{"compound": "Cs2SiH6", "space_group": "Fm-3m", "method": "BLYP", "cell volume V (Z = 4) [Å³]": 682.7}